Simulation summary

r²SCAN+rVV10 run on CoPS in P213 finished: net magnetic moment per formula unit = 0.00 μB
PBEsol run on orthorhombic intermetallic FeCo₃ in Pmmn, No. 59 (remark: another spin order may be lower) finished: net magnetic moment per formula unit = 3.95 μB